{"compound": "Sr₄Ta₂O₉", "space_group": "No. 176", "system": "Ti replacing Ta (Ti_Ta)", "method": "r²SCAN with HSE06 band edges", "trap level E_t − E_v (−1/+1) [eV]": 1.31, "trap depth E_c − E_t (−1/+1) [eV]": 4.58, "trap level E_t − E_v (−2/−1) [eV]": 5.30, "trap depth E_c − E_t (−2/−1) [eV]": 0.59}
{"compound": "ZrTa₃Si₂", "space_group": "No. 42", "method": "r2SCAN", "elastic modulus c11 [GPa]": 338, "elastic modulus c12 [GPa]": 131, "elastic modulus c13 [GPa]": 120, "elastic modulus c22 [GPa]": 369, "elastic modulus c23 [GPa]": 108, "elastic modulus c33 [GPa]": 372}
{"compound": "Fe₃RhPt₂", "space_group": "No. 123", "method": "r²SCAN+SOC", "magnetocrystalline anisotropy K [MJ/m³]": -8.88, "magnetocrystalline anisotropy energy [meV per magnetic atom]": -1.5}
{"compound": "Ni₅Pd₃", "space_group": "No. 123", "method": "r2SCAN", "density of states at the Fermi level [per eV per atom]": 1.10}